{"compound": "CaNi(SeO4)2", "space_group": "R-3", "method": "r2SCAN+U", "site moments (Ni) [μB]": 1.73}
{"compound": "MgAu2Zn2", "space_group": "I4/mmm", "method": "DFT-r2SCAN", "field gradient Vzz (Mg) [×10²¹ V/m²]": 1.69, "field gradient's asymmetry (Mg)": 0.00, "quadrupole coupling size (Mg) [MHz]": 8.15, "highest NQR line (Mg) [MHz]": 2.45, "field gradient Vzz (Zn) [×10²¹ V/m²]": -0.83, "field gradient's asymmetry (Zn)": 0.00}